## Y2PdAuAl4 (#38)
r2SCAN meta-GGA results
44 component of the elastic stiffness tensor in Voigt notation: 57.6 GPa
55 component of the elastic stiffness tensor in Voigt notation: 65.3 GPa
66 component of the elastic stiffness tensor in Voigt notation: 96.1 GPa

## Pt3Cu2Ga (#65)
r2SCAN meta-GGA results
11 component of the elastic stiffness tensor in Voigt notation: 291 GPa
12 component of the elastic stiffness tensor in Voigt notation: 171 GPa
13 component of the elastic stiffness tensor in Voigt notation: 191 GPa
22 component of the elastic stiffness tensor in Voigt notation: 287 GPa
23 component of the elastic stiffness tensor in Voigt notation: 186 GPa
33 component of the elastic stiffness tensor in Voigt notation: 236 GPa

## Th(NO3)2(OH)2·2H2O (C2/c)
r2SCAN+rVV10 results
46 component of the elastic stiffness tensor in Voigt notation: -0.9 GPa

## SrNi2(AsO4)2 (#148)
r2SCAN+U results
15 component of the elastic stiffness tensor in Voigt notation: 2.6 GPa

## P4O6S4 (#120)
r2SCAN+rVV10 results
11 component of the elastic stiffness tensor in Voigt notation: 19.1 GPa
12 component of the elastic stiffness tensor in Voigt notation: 5.9 GPa
13 component of the elastic stiffness tensor in Voigt notation: 5.6 GPa
33 component of the elastic stiffness tensor in Voigt notation: 19.0 GPa
44 component of the elastic stiffness tensor in Voigt notation: 5.4 GPa
66 component of the elastic stiffness tensor in Voigt notation: 8.8 GPa

## Y6GeP2Se3 (#12)
r2SCAN meta-GGA results
46 component of the elastic stiffness tensor in Voigt notation: -8.0 GPa

## AgCrTiS4 (#8)
r2SCAN meta-GGA results
46 component of the elastic stiffness tensor in Voigt notation: -10.6 GPa

## SrCo2V2O8 (#110)
r2SCAN+U and HSE06 results
11 component of the elastic stiffness tensor in Voigt notation: 157 GPa
12 component of the elastic stiffness tensor in Voigt notation: 67.0 GPa
13 component of the elastic stiffness tensor in Voigt notation: 64.2 GPa
33 component of the elastic stiffness tensor in Voigt notation: 144 GPa
44 component of the elastic stiffness tensor in Voigt notation: 48.3 GPa
66 component of the elastic stiffness tensor in Voigt notation: 43.1 GPa

## La6C3F2 (#12)
r2SCAN meta-GGA results
44 component of the elastic stiffness tensor in Voigt notation: 29.3 GPa
55 component of the elastic stiffness tensor in Voigt notation: 31.0 GPa
66 component of the elastic stiffness tensor in Voigt notation: 42.1 GPa
15 component of the elastic stiffness tensor in Voigt notation: -5.5 GPa
25 component of the elastic stiffness tensor in Voigt notation: 5.6 GPa
35 component of the elastic stiffness tensor in Voigt notation: -0.5 GPa

## Ba6RhPd2Ag (#146)
r2SCAN meta-GGA results
15 component of the elastic stiffness tensor in Voigt notation: 2.2 GPa

## Ta2WCu (#123)
r2SCAN meta-GGA results
11 component of the elastic stiffness tensor in Voigt notation: 313 GPa
12 component of the elastic stiffness tensor in Voigt notation: 208 GPa
13 component of the elastic stiffness tensor in Voigt notation: 157 GPa
33 component of the elastic stiffness tensor in Voigt notation: 313 GPa
44 component of the elastic stiffness tensor in Voigt notation: 49.9 GPa
66 component of the elastic stiffness tensor in Voigt notation: 58.7 GPa

## ScRuRhSi (#216)
r2SCAN meta-GGA results
11 component of the elastic stiffness tensor in Voigt notation: 393 GPa
12 component of the elastic stiffness tensor in Voigt notation: 123 GPa
44 component of the elastic stiffness tensor in Voigt notation: 94.3 GPa

## Ca3Cr2O7 (#36)
r2SCAN+U results
11 component of the elastic stiffness tensor in Voigt notation: 266 GPa
12 component of the elastic stiffness tensor in Voigt notation: 134 GPa
13 component of the elastic stiffness tensor in Voigt notation: 113 GPa
22 component of the elastic stiffness tensor in Voigt notation: 258 GPa
23 component of the elastic stiffness tensor in Voigt notation: 109 GPa
33 component of the elastic stiffness tensor in Voigt notation: 250 GPa

## Li2SeO3 (#2)
r2SCAN+rVV10 results
24 component of the elastic stiffness tensor in Voigt notation: 0.2 GPa
25 component of the elastic stiffness tensor in Voigt notation: 0.4 GPa
26 component of the elastic stiffness tensor in Voigt notation: -0.5 GPa
34 component of the elastic stiffness tensor in Voigt notation: 1.0 GPa
35 component of the elastic stiffness tensor in Voigt notation: -0.1 GPa
36 component of the elastic stiffness tensor in Voigt notation: -0.5 GPa

## YNb2Fe9 (#166)
r2SCAN meta-GGA results
11 component of the elastic stiffness tensor in Voigt notation: 277 GPa
12 component of the elastic stiffness tensor in Voigt notation: 87.9 GPa
13 component of the elastic stiffness tensor in Voigt notation: 86.2 GPa
33 component of the elastic stiffness tensor in Voigt notation: 277 GPa
44 component of the elastic stiffness tensor in Voigt notation: 79.6 GPa
14 component of the elastic stiffness tensor in Voigt notation: 11.4 GPa

## La3CoGe (#11)
r2SCAN meta-GGA results
11 component of the elastic stiffness tensor in Voigt notation: 68.5 GPa
12 component of the elastic stiffness tensor in Voigt notation: 25.9 GPa
13 component of the elastic stiffness tensor in Voigt notation: 40.2 GPa
22 component of the elastic stiffness tensor in Voigt notation: 74.3 GPa
23 component of the elastic stiffness tensor in Voigt notation: 32.3 GPa
33 component of the elastic stiffness tensor in Voigt notation: 71.3 GPa